Computed values

crystal, symmetry, method, result
TaZn₅, P6̄2m, r2SCAN+SOC, unit cell volume (6 atoms) 87.58 Å³; volume per atom 14.60 Å³
SrAg₄P₂, R3̄m, r2SCAN+D3(BJ), "volume of the conventional unit cell (hexagonal axes, Z = 3) 407.0 Å³"
Mo₂RuCu, P4mm, r2SCAN+D3(BJ), unit cell volume 56.00 Å³; number of formula units Z 1
Cd₂SeTe, P4̄m2, r2SCAN meta-GGA, conventional cell volume 128.0 Å³; number of formula units Z 1
bcc Cu, -, EAM (force field), volume of the conventional unit cell (2 atoms) 25.20 Å³
CsCl-type AgCl, -, DFT-LDA, volume of the conventional unit cell 35.22 Å³; number of formula units Z 1
YNiSi3, Cmcm, r2SCAN meta-GGA, volume of the unit cell (Z = 4) 324.8 Å³; volume per atom 16.24 Å³
Rb₂InBiI₆, Fm3̄m, DFT-LDA, unit-cell volume 1792 Å³; number of atoms in the cell 40
Ca₃Ir₄Ge₄, I4̄3m, r2SCAN meta-GGA, cell volume 435.8 Å³; number of atoms in the cell 22; volume per atom 19.81 Å³
ScNiAl₂, Cmcm, r2SCAN meta-GGA, unit cell volume (16 atoms) 252.2 Å³
CaZn₂GaAl, Imm2, MACE-MPA-0 (machine-learned potential), cell volume V (Z = 2) 193.8 Å³
MnPt₂Ni₄, C2/m, PET-OMat-S (machine-learned potential), cell volume (Z = 2) 171.9 Å³; volume per atom 12.28 Å³
cyanospinel K₂Hg(CN)₄, -, r2SCAN meta-GGA, unit cell volume 2109 Å³; number of atoms in the cell 88; volume per atom 23.97 Å³
CdHgZn4O6, P3m1, r2SCAN meta-GGA, unit cell volume (12 atoms) 159.5 Å³
Na₂LiTlI₄, Cmmm, PET-MAD-S 1.6+D3(BJ) (machine-learned potential), unit cell volume (16 atoms) 527.1 Å³
B2 TiNi, Pm3̄m, DFT-LDA, cell volume 25.36 Å³; number of formula units Z 1